DFT results

tetragonal HfZrTi2O8 (No. 89)
functional: MACE-MPA-0 (machine-learned potential)
cell volume V (12 atoms): 129.1 Å³
volume per atom: 10.76 Å³

Al3GaP4 (P-43m)
functional: PET-OMAD-S (machine-learned potential)
cell volume V: 163.0 Å³
number of formula units Z: 1
volume per atom: 20.38 Å³

tetragonal YAsTe (No. 129)
functional: DFT (PBEsol)
cell volume V (6 atoms): 144.5 Å³

trigonal InSnTaS6 (No. 149)
functional: DFT (r2SCAN)
unit-cell volume (Z = 1): 215.2 Å³

V3GeS4O (P-6m2)
functional: CHGNet 0.3.0 (machine-learned potential)
volume of the unit cell: 157.4 Å³
number of atoms in the cell: 9

tetragonal SrScIn2 (No. 123)
functional: DFT (r2SCAN)
unit cell volume (4 atoms): 109.2 Å³

orthorhombic Zr2Co3Ga4 (No. 69)
functional: DFT (r2SCAN)
unit cell volume: 533.2 Å³
number of atoms in the cell: 36

NiAs-type IrSn
functional: PET-OMat-S (machine-learned potential)
unit cell volume: 79.64 Å³
number of atoms in the cell: 4

ZnInAsTe (R3m)
functional: HSE06+D3
unit cell volume (hexagonal axes, 12 atoms): 329.6 Å³

tetragonal CaTi2SnO6 (No. 123)
functional: MACE-MPA-0 (machine-learned potential)
cell volume: 119.9 Å³
number of atoms in the cell: 10

monoclinic K3NaFe2O8 (No. 15)
functional: DFT (r2SCAN)
conventional cell volume (56 atoms): 866.3 Å³

hexagonal BaAgP (No. 194)
functional: DFT (r2SCAN)
volume of the conventional unit cell: 157.0 Å³
number of formula units Z: 2

orthorhombic Mg3SiTe (No. 47)
functional: MACE-MPA-0 (machine-learned potential)
volume of the conventional unit cell: 134.8 Å³
number of formula units Z: 1

orthorhombic LiAg2SbSeS3 (No. 31)
functional: DFT (r2SCAN)
volume of the unit cell: 388.5 Å³
number of formula units Z: 2
volume per atom: 24.28 Å³

tetragonal La5YAu4Zn2 (No. 107)
functional: r2SCAN+SOC
volume of the unit cell (24 atoms): 623.1 Å³

monoclinic Ca3Au4Ge2 (No. 12)
functional: DFT (r2SCAN)
volume of the unit cell (Z = 2): 392.2 Å³

rhombohedral CaFe2O(BO3)2 (No. 155)
functional: r2SCAN+U
unit cell volume (hexagonal axes, 36 atoms): 512.3 Å³

monoclinic FeO2Br (No. 12)
functional: DFT (r2SCAN)
unit cell volume: 105.1 Å³
number of formula units Z: 2
volume per atom: 13.13 Å³

monoclinic K2V9O19 (No. 12)
functional: PBE+U
cell volume (Z = 2): 730.8 Å³

hexagonal K4Te2(CO3) (No. 187)
functional: DFT (r2SCAN)
unit cell volume (10 atoms): 273.4 Å³
volume per atom: 27.34 Å³

rhombohedral BaB2O4 (No. 161)
functional: DFT (r2SCAN)
cell volume (hexagonal axes, 126 atoms): 1738 Å³

monoclinic MgHg3Se4 (No. 12)
functional: hybrid DFT (HSE06)
conventional cell volume: 395.4 Å³
number of atoms in the cell: 16

spinel CuCo2S4
functional: DFT (r2SCAN)
cell volume V: 837.5 Å³
number of atoms in the cell: 56

Sn3SiC2 (P3m1)
functional: DFT (LDA)
unit cell volume: 107.1 Å³
number of atoms in the cell: 6